Within PBEsol, AuIn (P63/mmc) is found to have a unit cell volume of 87.58 Å³, a number of atoms in the cell of 4 and a volume per atom of 21.89 Å³.
Within r²SCAN, La1 Nb1 O6 Ti1 (No. 163) is found to have a unit cell volume (Z = 2) of 243.2 Å³.
Within r²SCAN, ordered Hf0.5Ti0.5NH (No. 99) is found to have a unit cell volume of 62.60 Å³ and a number of atoms in the cell of 6.
Within HSE06, CdB2GeO6 (R-3) is found to have a unit cell volume (hexagonal axes) of 291.6 Å³ and a number of atoms in the cell of 30.
N1 Nb2 Zr1 (No. 129) was studied in r2SCAN+SOC, where its unit cell volume equals 123.0 Å³ and its number of atoms in the cell equals 8.
scheelite-type potassium pertechnetate was studied in SevenNet-0 (machine-learned potential), where its unit cell volume equals 439.0 Å³ and its number of formula units Z equals 4.
Cu1 In2 S4 V1 (No. 38) was studied in PBEsol, where its unit cell volume equals 349.7 Å³ and its number of formula units Z equals 2.
In2NP (P3m1) was studied in PBEsol, where its unit cell volume equals 80.19 Å³ and its number of atoms in the cell equals 4.
Within PBEsol, Al5 N6 Y1 (No. 10) is found to have a unit cell volume of 112.7 Å³ and a number of atoms in the cell of 12.
MoAlGe (P3212) was studied in r²SCAN, where its unit cell volume equals 134.3 Å³ and its number of formula units Z equals 3.
Within r²SCAN, Ag2 Ga1 Zn1 (No. 44) is found to have a unit cell volume of 129.9 Å³, a number of formula units Z of 2 and a volume per atom of 16.24 Å³.
Within PBEsol, Al5 Co1 La1 (No. 123) is found to have a unit cell volume of 127.1 Å³ and a number of formula units Z of 1.